## SbO(AsO4) (P212121, #19), vacancy on the oxygen sublattice, 4a site at x = 0.19, y = 0.02, z = 0.81, growth conditions giving the lowest defect formation energy
r2SCAN with HSE06 band edges results
defect formation enthalpy with the Fermi energy at midgap: 0.96 eV

## PdAu3Be3 (R3c, #161)
PBEsol results
net spin moment: 0.0 Bohr magnetons per atom

## MgZn2Te3 (Cc), N on Te's site, site 4a at 0.37 0.41 0.11
HSE06 results
(1-/0) defect level above the top of the valence band: 0.08 eV
(1-/0) defect level below the bottom of the conduction band: 2.51 eV

## ReIr (P-6m2, #187)
r2SCAN results
Re 5d PDOS per atom integrated over occupied states: 5.9
centre of gravity of the occupied Re 5d states with respect to the Fermi energy: -3.59 eV
Ir 5d PDOS per atom integrated over occupied states: 7.8
centre of gravity of the occupied Ir 5d states with respect to the Fermi energy: -4.24 eV

## TiFe2Pt3 (Pmmm, #47)
r2SCAN results
DOS(EF) (with SOC): 0.47 per eV per atom
cohesive energy per atom with spin-orbit coupling (SOC): 5.47 eV atom⁻¹

## Y10Mn13C18 (I-43m)
r2SCAN results
mean net atomic charge of Y from Bader analysis: 1.86 e
mean net atomic charge of Mn from Bader analysis: 0.59 e
mean net atomic charge of C from Bader analysis: -1.45 e

## Ag4SnSiS2Te4 (Cm, #8), uniaxially strained by +3.6% along [010]
PBEsol results
remark: doubtful: the gap is so narrow that the bands may be crossed or inverted
calculated bandgap: 0.0 eV

## TiZrGe (Pmm2, #25)
SevenNet-0 (machine-learned potential) results
minimum optical phonon frequency ω_min at the Γ point (imaginary modes negative): 101.2 cm-1

## AuZn7 (Fm-3m, #225)
r2SCAN results
density of electronic states at εF: 0.31 per eV per atom

## FeSnWO6 (C2/c)
r2SCAN+U results
calculated direct band gap: 1.53 eV
calculated band gap including spin-orbit coupling: 1.46 eV

## Cd5S4Se (R3m), +1% biaxial strain in the (0001) plane
r2SCAN results
V/N: 26 Å^3/atom

## Sn4Te3S (P2/c, #13)
r2SCAN+rVV10 results
formation energy per atom: -0.3 eV atom⁻¹

## Ca4PdSn8 (Pmm2, #25)
r2SCAN results
principal component of the electric field gradient at the palladium site: -1.53 ×10²¹ V/m²
Pd quadrupolar asymmetry parameter ηQ: 0.03
unsigned quadrupole coupling constant (QCC) of Pd: 24.5 MHz
Pd NQR frequency ν_NQR (highest line): 7.34 MHz

## Rb2KInBr4 (P2/m, #10), uniaxially strained by -1% along [001]
sX-LDA results
calculated bandgap: 3.4 eV

## Ta11Ga4 (P2/m, #10)
r2SCAN results
unscreened plasma frequency: 1.83 eV
Fermi-surface rms average of vF: 1.94 ×10⁵ m/s
interconnect figure of merit ρλ: 30.9 ×10⁻¹⁶ Ω m²
smallest principal plasma frequency: 1.65 eV
plasma frequency along the direction where it is highest: 1.93 eV
ρλ product along the best axis: 27.9 ×10⁻¹⁶ Ω m²

## defect chalcopyrite zinc indium telluride
r2SCAN+rVV10 results
formation energy relative to the convex hull: 0.0 meV per atom
atomization energy per atom: 2.90 eV atom⁻¹
D_calc: 5.72 g/cm^3
energy of formation including the spin-orbit interaction: -0.467 eV atom⁻¹
experimental value: density = 5.83 g/cm³ (defect chalcopyrite)

## CuMg30AlO32 (P4/mmm), at 600 K
r2SCAN results
percentage ratio of third-order to harmonic forces under classical thermal sampling: 17
percent of heat-carrying phonon scattering due to four-phonon processes: 12

## CuScS2 (P3m1), interstitial H, in the growth that favours it most
r2SCAN with HSE06 band edges results
defect formation enthalpy with the Fermi energy at midgap: 1.92 eV

## TiTa3Ir4 (P4/mmm, #123)
r2SCAN results
C11: 473 GPa
C12: 158 GPa
C13: 214 GPa
C33: 454 GPa
C44: 127 GPa
C66: 61.9 GPa

## Ba2Au3Ga (Pmm2, #25)
optB86b-vdW results
remark: doubtful: it includes the strain energy of another functional's geometry
formation energy per atom: -0.7 eV atom⁻¹

## orthorhombic perovskite calcium hafnium oxide, electron carriers
HSE06 + SOC results
(S²σ/τ)_max at T = 300 K subject to abs(S) ≥ 100 μV/K: 6.1 ×10¹⁰ W/(m K² s)

## NbV2Te6 (C2/m, #12)
r2SCAN+rVV10 results
single-layer strain on separation from the parent crystal: -0.4 %
interlayer d-spacing of the bulk: 6.98 Å
closest interlayer contact distance: 3.96 Å

## C8H3ClN4S4 (P21/c, #14)
r2SCAN+rVV10 results
formation energy per atom: 0.3 eV atom⁻¹

## RbSc5Te8 (C2/m, #12)
HSE06 results
calculated direct band gap: 1.17 eV